Simulation summary

- Au$_2$LaSi$_2$ (I4/mmm, tetragonal): vdW-DF-cx unit cell volume 192.2 Å³, number of formula units Z 2, volume per atom 19.22 Å³
- rock-salt TiN (Fm-3m): SCAN unit cell volume 75.92 Å³, number of formula units Z 4
- Au$_4$PdSr (P$\bar{6}$m2, hexagonal): r2SCAN unit cell volume (Z = 1) 124.2 Å³
- ScLuMgB$_6$ (P$\bar{6}$m2, hexagonal): r2SCAN+SOC unit cell volume 92.42 Å³, number of formula units Z 1
- SnCu$_2$Na$_2$Te$_4$ (C2/m, monoclinic): PBEsol unit cell volume 467.9 Å³, number of atoms in the cell 18
- Ga$_3$NbMn$_4$ (I4/mmm, tetragonal): PET-OMat-S (machine-learned potential) unit cell volume (16 atoms) 214.7 Å³
- PtNa$_2$S$_2$ (Immm, orthorhombic): r2SCAN unit cell volume 199.0 Å³, number of formula units Z 2
- ScMo5 (C2/m): OFR2 unit cell volume (Z = 2) 192.4 Å³, volume per atom 16.04 Å³
- C15 Laves phase Ir$_2$Ce: r2SCAN unit cell volume 436.1 Å³, number of atoms in the cell 24, volume per atom 18.17 Å³
- ordered Hf$_{0.25}$Ti$_{0.75}$O$_2$ (P3m1, trigonal): PBE (remark: doubtful) unit cell volume (12 atoms) 312.6 Å³, volume per atom 26.05 Å³
- AlGa$_2$Cu$_3$ (P4/mmm, tetragonal): MACE-MPA-0 (machine-learned potential) unit cell volume 83.45 Å³, number of formula units Z 1
- PbGeAs$_2$ (R3m, rhombohedral): PBE+D3(BJ) unit cell volume (hexagonal axes) 360.5 Å³, number of atoms in the cell 12
- silver lead pyrophosphate (Ag$_2$PbP$_2$O$_7$) (P$\bar{1}$, triclinic): PBEsol unit cell volume (24 atoms) 329.0 Å³
- InZr$_2$C (R3m, rhombohedral): r2SCAN unit cell volume (hexagonal axes, Z = 3) 220.9 Å³
- ordered ZnS$_{0.2}$Te$_{0.8}$ (R3m, rhombohedral): LDA unit cell volume (hexagonal axes) 767.0 Å³, number of atoms in the cell 30
- tantala (Ta$_2$O$_5$) (Pmmn, orthorhombic): PET-MAD-S 1.6 (machine-learned potential) unit cell volume 193.3 Å³, number of atoms in the cell 14, volume per atom 13.81 Å³
- maldonite (BiAu$_2$): MACE-MPA-0 (machine-learned potential) unit cell volume 534.8 Å³, number of atoms in the cell 24
- BeBaCl$_4$ (C2/m, monoclinic): r2SCAN+rVV10 unit cell volume 624.7 Å³, number of formula units Z 4
- Y$_2$GaBP$_4$ (Pm, monoclinic): PET-OMat-S (machine-learned potential) unit cell volume 156.3 Å³, number of formula units Z 1
- TiZrSi (P4/nmm, tetragonal): WC unit cell volume (6 atoms) 103.3 Å³, volume per atom 17.22 Å³
- Ca$_3$NaGeSe$_3$ (P$\bar{4}$2m, tetragonal): r2SCAN unit cell volume (Z = 4) 830.1 Å³
- CoMgO$_2$ (I$\bar{4}$2d, tetragonal): r2SCAN+U unit cell volume 190.4 Å³, number of formula units Z 4, volume per atom 11.90 Å³
- ordered In$_{0.75}$Ga$_{0.25}$As$_{0.5}$Sb$_{0.5}$ (Cm, monoclinic): PBEsol unit cell volume 476.4 Å³, number of atoms in the cell 16
- PbGaHf$_6$ (Pm$\bar{3}$, cubic): PBE unit cell volume (Z = 1) 172.4 Å³